Simulation summary

According to PET-MAD-S 1.6 (machine-learned potential), Ge₅S₂Se₄Sn [C2/m, #12] has a cell volume V of 562.0 Å³ and a number of atoms in the cell of 24.
At the r²SCAN level, Ag₆Zn₅ [C2/m, #12] shows a unit-cell volume (Z = 2) of 356.4 Å³.
At the PET-OMat-S (machine-learned potential) level, Ir₃MoSc₄ [I4/mmm, #139] shows a unit cell volume of 274.5 Å³ and a number of formula units Z of 2.
At the PBE+D3(BJ) level, S₇SeSn₃Zr [P3m1, #156] shows a unit cell volume of 273.4 Å³, a number of atoms in the cell of 12 and a volume per atom of 22.79 Å³.
At the SevenNet-0 (machine-learned potential) level, Cu₂Mg₄Y [R3̄m, #166] (remark: doubtful: it relaxed to a cell whose proportions differ from the given one's by over 8%) shows a unit cell volume (hexagonal axes, 21 atoms) of 416.9 Å³.
At the PET-OMat-S (machine-learned potential) level, PdPt3Ni4Si8 [Pm] shows a unit cell volume of 220.2 Å³ and a number of atoms in the cell of 16.
According to PET-MAD-S 1.6 (machine-learned potential), In₃PSb₂ [P3m1, #156] has a cell volume V of 190.4 Å³, a number of atoms in the cell of 6 and a volume per atom of 31.73 Å³.
According to rVV10, Hf₃Mo₂Se₉Te [P3m1, #156] has a volume of the unit cell of 365.3 Å³ and a number of formula units Z of 1.
At the r²SCAN level, CoFe₄Ta [F4̄3m, #216] shows a volume of the unit cell (24 atoms) of 300.2 Å³ and a volume per atom of 12.51 Å³.
At the PBE+U level, NiAs3O9 [Cc] shows a conventional cell volume of 723.3 Å³ and a number of formula units Z of 4.
According to r2SCAN+rVV10, Ru3Bi5 [P-1] has a unit cell volume (80 atoms) of 2237 Å³ and a volume per atom of 27.96 Å³.
At the r²SCAN level, LiSn [Pm3̄m, #221] shows a volume of the conventional unit cell (2 atoms) of 40.10 Å³ and a volume per atom of 20.05 Å³.
According to r²SCAN, As₂In₃Sb [Cm, #8] has a cell volume V of 368.7 Å³ and a number of formula units Z of 2.
At the PBEsol level, CoGe₂IrLu [I4̄m2, #119] shows a unit cell volume (10 atoms) of 159.8 Å³ and a volume per atom of 15.98 Å³.
At the LDA level, B1 titanium monocarbide shows a cell volume V (8 atoms) of 77.92 Å³.
According to PBE+U, Ba₂CrO₈Si₂ [Pba2, #32] has a unit cell volume of 388.4 Å³ and a number of formula units Z of 2.